Calculated properties

PdCs2TeO6 [P-3m1] by HSE06 => unit cell volume 195.6 Å³, number of formula units Z 1
Al6In4TiHf [I-42m] by PBEsol => volume of the unit cell 466.7 Å³, number of atoms in the cell 24
SrBaTi2O6 [P4/mmm] by MACE-MPA-0 (machine-learned potential) => unit-cell volume (10 atoms) 126.9 Å³
AlZnAg2Y4 [R-3m] by PET-OMat-S (machine-learned potential) => volume of the unit cell (hexagonal axes, Z = 3) 574.1 Å³
27H-silicon carbide by r2SCAN+D3(BJ)-ATM => volume of the conventional unit cell (Z = 27) 553.9 Å³
Be5Hf3Si [P-6m2] by r²SCAN => unit cell volume (9 atoms) 119.9 Å³
PdCs2As2 [Cmcm] by r2SCAN+rVV10 => cell volume V 662.6 Å³, number of formula units Z 4
ζ-dimanganese nitride by HSE03 (remark: doubtful: it relaxed to a cell whose proportions differ from the given one's by over 8%) => volume of the conventional unit cell (12 atoms) 161.7 Å³
Ca10(PO4)6S [P-3] by r²SCAN => unit-cell volume (41 atoms) 527.7 Å³
TcHg3Mg8Te12 [P1] by r2SCANh => volume of the conventional unit cell (Z = 1) 817.0 Å³
CsAgZnCl5 [C2/c] by r2SCAN+rVV10 => volume of the unit cell 920.6 Å³, number of formula units Z 4
GaAl3Co6Sr2 [P-6m2] by r²SCAN => conventional cell volume (12 atoms) 196.3 Å³
zinc blende magnesium selenide by PET-OMat-S (machine-learned potential) => unit-cell volume 215.9 Å³, number of atoms in the cell 8, volume per atom 26.99 Å³
beta-palladium hydride by r²SCAN => unit-cell volume (Z = 4) 68.96 Å³
KRb4CsSb2 [P-6m2] by r2SCAN+rVV10 => unit cell volume 385.4 Å³, number of formula units Z 1
VNbTiN3 [Imm2] by LDA => cell volume V (12 atoms) 111.4 Å³
Al2ZnCoY [I4mm] by HSE06 => cell volume 173.2 Å³, number of atoms in the cell 10
IrTa2O7 [Pnma] by r2SCAN+rVV10 => cell volume V (40 atoms) 460.8 Å³
lanthanum hafnate [C2/m] by PBEsol => unit-cell volume (Z = 2) 389.1 Å³
MoTiSi2C4 [P3m1] by mBEEF => volume of the conventional unit cell 92.78 Å³, number of atoms in the cell 8
HgLi2SiS2Se2 [Fmm2] by r2SCAN+D3(BJ) => unit cell volume 696.4 Å³, number of formula units Z 4
Ni9PtFeMn [P4mm] by PET-OMat-S (machine-learned potential) => cell volume 137.7 Å³, number of atoms in the cell 12
GaY2Si [P21/m] by r²SCAN => cell volume 182.3 Å³, number of formula units Z 2, volume per atom 22.79 Å³
LiAsF6 [R-3] by PBEsol (remark: doubtful) => unit cell volume (hexagonal axes) 286.9 Å³, number of atoms in the cell 24